VTe₄At (No. 2) | r²SCAN+rVV10 | mean atomic volume 33 A^3/atom